Calculated properties

With r²SCAN with the RPA's correction, we obtain for a neutral Pt-site vacancy (V(Pt)) in YPt₃Be₂ (P6/mmm) a platinum vacancy energy E_vac with the random-phase approximation (RPA) correction of 3.17 eV.